Simulation summary

We ran DFT (PBEsol) on Cu2 Mn1 S4 Zr1 [Fmm2] and found that its net moment is 0.00 μB/formula unit. When F5 Mn1 W1 [Amm2] is calculated with r2SCAN+U, the net moment is 0.00 μB/formula unit. When Bi1 Fe1 Mo1 P1 [Pm] is calculated with DFT (PBE) (remark: another spin order may be lower), the net moment is 1.21 μB/formula unit. When ScFeGa5 [P4/mmm] is calculated with r2SCAN meta-GGA, the net moment is 0.00 μB/formula unit.